DFT results

Calculations on TaTiLaO6 (space group P312) with r2SCAN yield a shear modulus of 58 GPa and a Young's modulus of 153 GPa.
With r2SCAN, we obtain for mixed-valence perovskite AuCsBr3 a shear modulus of 7 GPa and a Young's modulus of 18 GPa.
With r2SCAN, we obtain for YBiThO6 (space group P1) a shear modulus of 70 GPa and a Young's modulus of 183 GPa.
Calculations on Bi2Ba2KO7 (space group I4mm) with r2SCAN yield a shear modulus of 50 GPa and a Young's modulus of 127 GPa.
With r2SCAN, we obtain for RhSrSi (space group P4/nmm) (nonmagnetic calculation) a shear modulus of 32 GPa and a Young's modulus of 76 GPa.
Calculations on ReTeS (space group F-43m) with r2SCAN yield a shear modulus of 49 GPa and a Young's modulus of 121 GPa.
With r2SCAN+rVV10, we obtain for VNb3Lu4O16 (space group C2) a shear modulus of 49.7 GPa and a Young's modulus of 135 GPa.
Calculations on PdCaAs (space group P-6m2) (nonmagnetic calculation) with r2SCAN yield a shear modulus of 32 GPa and a Young's modulus of 83 GPa.
With r2SCAN+rVV10, we obtain for CdTeO3 (space group R-3) a shear modulus of 23 GPa and a Young's modulus of 57 GPa.
With r2SCAN, we obtain for EuLiSb (space group P63/mmc) a shear modulus of 25.2 GPa and a Young's modulus of 61 GPa.
With r2SCAN, we obtain for SrEuCo4As4 (space group Cmmm) a shear modulus of 38 GPa and a Young's modulus of 96 GPa.
Calculations on Al2ZnCr (space group I4/mmm) with r2SCAN yield a shear modulus of 78 GPa and a Young's modulus of 183 GPa.
Calculations on CuY2Br (space group R-3m) with r2SCAN yield a shear modulus of 23 GPa and a Young's modulus of 58 GPa.
Calculations on CdGeO3 (space group C2/c) with r2SCAN yield a shear modulus of 41 GPa and a Young's modulus of 108 GPa.
With PBE, we obtain for Al2GdSi2 (space group P-3m1) a shear modulus of 40.1 GPa and a Young's modulus of 102 GPa.
Calculations on PbHgBa (space group P-3m1) with r2SCAN yield a shear modulus of 13 GPa and a Young's modulus of 35 GPa.
With r2SCAN, we obtain for GdAg2 (space group I4/mmm) a shear modulus of 28.5 GPa and a Young's modulus of 76 GPa.
With PBE, we obtain for Lu2O3 (space group R-3c) a shear modulus of 71 GPa and a Young's modulus of 183 GPa. In the lab, Lu2O3 (Ia-3) shows a Young's modulus of 200 GPa (ceramic). In the lab, Lu2O3 (Mn2O3 type, Ia-3) shows a shear modulus of 69.31 GPa (polycrystal, 293 K, 96% dense, resonance).
With PBE, we obtain for TiScSb (space group I4/mmm) a shear modulus of 46 GPa and a Young's modulus of 119 GPa.
Calculations on Tl4BaTe3 (space group P4/ncc) with r2SCAN+rVV10 yield a shear modulus of 12 GPa and a Young's modulus of 30 GPa.
Calculations on ErMg (space group Pm-3m) with PBE yield a shear modulus of 20 GPa and a Young's modulus of 52 GPa.
Calculations on WB (space group Fm-3m) with r2SCAN yield a shear modulus of 189 GPa and a Young's modulus of 474 GPa. As measured, WB (β, orthorhombic Bf CrB-type, Cmcm) has a Young's modulus of 608 GPa.
Calculations on FeN2 (space group Pnnm) with PBE yield a shear modulus of 195 GPa and a Young's modulus of 471 GPa.
Calculations on Al3Ni2Gd (space group P6/mmm) with r2SCAN yield a shear modulus of 79.5 GPa and a Young's modulus of 196 GPa.